Simulation summary

## Ag2HgGeTeSe3 in P1
DFT (r2SCAN) results
formation energy per atom: -0.2 eV atom⁻¹